We ran r²SCAN+rVV10 and r²SCAN on Sr(PF6)2 (P-4m2) and found that its strongest infrared line is 815 cm-1, its strongest infrared line's intensity is 1770 km/mol, its total infrared intensity is 4212 km/mol and its highest polar longitudinal frequency is 970 cm-1.
We ran r2SCAN meta-GGA on monoclinic Ti4Ca3SrO12 (Pm) and found that its strongest infrared line is 17 cm-1, its strongest infrared line's intensity is 10091 km/mol, its total infrared intensity is 39531 km/mol and its highest polar longitudinal frequency is 820 cm-1.
When triclinic Tl2GeSe3 (P-1) is calculated with r²SCAN+rVV10 and r²SCAN, the strongest infrared line is 257 cm-1, the strongest infrared line's intensity is 272 km/mol, the total infrared intensity is 1041 km/mol and the highest polar longitudinal frequency is 313 cm-1.
We ran r²SCAN+U and HSE06 on rhombohedral Mn5Ba6O15 (R32) and found that its strongest infrared line is 579 cm-1, its strongest infrared line's intensity is 5616 km/mol, its total infrared intensity is 20117 km/mol and its highest polar longitudinal frequency is 692 cm-1.
We ran r²SCAN+rVV10 and HSE06 on Nb3Cl8 (P-3m1) and found that its strongest infrared line is 261 cm-1, its strongest infrared line's intensity is 1058 km/mol, its total infrared intensity is 1781 km/mol and its highest polar longitudinal frequency is 401 cm-1.
When orthorhombic CaO2 (Pna2_1) is calculated with r2SCAN meta-GGA, the strongest infrared line is 302 cm-1, the strongest infrared line's intensity is 167 km/mol, the total infrared intensity is 975 km/mol and the highest polar longitudinal frequency is 888 cm-1.
We ran r2SCAN meta-GGA on cubic perovskite HgCsF3 (Pm-3m) and found that its strongest infrared line is 353 cm-1, its strongest infrared line's intensity is 633 km/mol, its total infrared intensity is 1109 km/mol and its highest polar longitudinal frequency is 412 cm-1.
When triclinic YSbO4 (P-1) is calculated with r2SCAN meta-GGA, the strongest infrared line is 364 cm-1, the strongest infrared line's intensity is 620 km/mol, the total infrared intensity is 4892 km/mol and the highest polar longitudinal frequency is 800 cm-1.
We ran r2SCAN meta-GGA on half-Heusler TiIrSb (F-43m) and found that its strongest infrared line is 229 cm-1, its strongest infrared line's intensity is 654 km/mol, its total infrared intensity is 1220 km/mol and its highest polar longitudinal frequency is 264 cm-1.
We ran r2SCAN meta-GGA on tetragonal SnBaN2 (I-42d) and found that its strongest infrared line is 438 cm-1, its strongest infrared line's intensity is 1933 km/mol, its total infrared intensity is 4225 km/mol and its highest polar longitudinal frequency is 687 cm-1.
When BaCdO2 (Pnma) is calculated with r2SCAN meta-GGA, the strongest infrared line is 221 cm-1, the strongest infrared line's intensity is 551 km/mol, the total infrared intensity is 2573 km/mol and the highest polar longitudinal frequency is 483 cm-1.
We ran r²SCAN+U and HSE06 on monoclinic VAlO3 (P2_1/m) and found that its strongest infrared line is 450 cm-1, its strongest infrared line's intensity is 854 km/mol, its total infrared intensity is 3626 km/mol and its highest polar longitudinal frequency is 911 cm-1.